* hexagonal GdInPdPt in P6₃mc: r2SCAN meta-GGA magnetisation 1.03 T, spin polarisation at Fermi level 7 %
* calcite-type InBO3 in R-3c: DFT-LDA calculated smallest direct gap 3.231 eV